NiAs-type SnCu in P6_3/mmc / PW91 / density of states within about 0.2 eV of the Fermi level: 0.339 states/eV per atom / mean Fermi velocity: 11.71 10⁵ m/s